We ran HSE06+D3 on aluminate sodalite Ca4Al6WO16 in I-43m (remark: D3 may have made this false) and found that its unit cell volume is 804.1 Å³ and its number of atoms in the cell is 54.
We ran DFT-PBE on SiGe in P-6m2 and found that its cell volume is 87.77 Å³ and its number of atoms in the cell is 4.
We ran r2SCAN+U on CuCr3(PO4)4 in Pm and found that its unit cell volume (Z = 1) is 260.2 Å³.
When TiCu2Al in P4mm is calculated with PET-OMAD-S (machine-learned potential), the conventional cell volume is 53.64 Å³ and the number of atoms in the cell is 4.